First-principles data

At the r²SCAN level, Fe<sub>14</sub>GaAl intermetallic (Cmmm, orthorhombic) shows a unit cell volume of 382.1 Å³, a number of atoms in the cell of 32 and a volume per atom of 11.94 Å³. At the r²SCAN level, Zr<sub>3</sub>CoRu<sub>2</sub> intermetallic (P4/mmm, tetragonal) shows a cell volume V (Z = 1) of 102.5 Å³. According to r²SCAN+D3(BJ), MgS<sub>2</sub>C<sub>2</sub>O<sub>6</sub>F<sub>6</sub> (R-3, rhombohedral) has a unit cell volume (hexagonal axes, Z = 3) of 657.5 Å³. According to CAM-B3LYP, In<sub>4</sub>GeSb<sub>2</sub>Se (I-42m, tetragonal) has a volume of the conventional unit cell of 515.8 Å³ and a number of formula units Z of 2. At the HSE06 level, the strontium copper oxide SrCuO<sub>2</sub> (Cmmm, orthorhombic) shows a volume of the conventional unit cell (Z = 2) of 105.6 Å³. At the PBEsol level, the tantalum carbide Ta<sub>2</sub>C (Fd-3m, cubic) shows a unit cell volume of 655.1 Å³ and a number of atoms in the cell of 48. At the MACE-MPA-0 (machine-learned potential) level, Ni<sub>2</sub>GeS<sub>4</sub> (I-42m, tetragonal) shows a volume of the conventional unit cell of 270.9 Å³ and a number of formula units Z of 2. At the SevenNet-0 (machine-learned potential) level, VNi intermetallic (Cmmm, orthorhombic) shows a cell volume V (Z = 2) of 47.24 Å³.